DFT (r2SCAN) run on Hf3Zr5N (P3m1) finished: total spin moment per formula unit = 0.00 μB